rMS-RPBEl predicts that K2CN2 [C2/m] has a volume of the conventional unit cell (Z = 2) of 199.1 Å³.